Simulation summary

| compound | method | remark | V_th shift [V] | thickness increase [Å] | excess energy per cation over the crystalline oxide [eV] |
|---|---|---|---|---|---|
| a-SiO2/largely crystalline HfO2 with a dipole layer of mixed oxide, 50% Ga plus 50% Li | r²SCAN | a learned potential made the glass | -0.603 | 1.525 | -0.223 |